Calculated properties

We ran r²SCAN+U on RbFe$_3$C$_4$O$_{12}$ (space group No. 5) and found that its net moment is 0.00 μB per atom.

When Fe$_4$Ce$_2$Rb$_2$O$_9$ (space group No. 65) is calculated with r²SCAN+U, the net moment is 0.00 μB per atom.

We ran HSE on PbSnFe (space group No. 46) (same cell size and shape as RuSnPb) and found that its net moment is 0.88 μB per atom.

We ran r²SCAN on BiAu$_7$Cr (space group No. 12) and found that its net moment is 0.00 μB per atom.

When Sc8CuSe3 (space group Pm) is calculated with r²SCAN, the net moment is 0.04 μB per atom.

We ran r²SCAN+U on Fr2NaVF6 (space group C2/m) and found that its net moment is 0.20 μB per atom.

We ran HSE on Mn$_{15}$NaSe$_{15}$At (space group No. 5) and found that its net moment is 0.00 μB per atom.

We ran r²SCAN+U on Rb2PuBr4Cl2 (space group C2/m) and found that its net moment is 0.00 μB per atom.

We ran r²SCAN on Ta$_3$GdO$_9$ (space group No. 12) and found that its net moment is 0.00 μB per atom.

When Ni$_2$Li$_3$SbO$_6$ (space group No. 12) is calculated with r²SCAN+U, the net moment is 0.00 μB per atom.

We ran r²SCAN on VPt7Ge2 (space group I4/mmm) and found that its net moment is 0.00 μB per atom.

When rutile vanadium(IV) oxide ([110]–[001] shear strain: +1.12%) is calculated with r²SCAN, the net moment is 0.33 μB per atom.

We ran HSE on MgCdZn2Se4 (space group I-42m) and found that its net moment is 0.00 μB per atom.

We ran r²SCAN on Al4GeO8 (space group P21) and found that its net moment is 0.00 μB per atom.

When Al$_{15}$YN$_{16}$ (space group No. 25) is calculated with r²SCAN, the net moment is 0.00 μB per atom.

We ran r²SCAN+rVV10 on Be$_4$ZnSe$_5$ (space group No. 4) and found that its net moment is 0.00 μB per atom.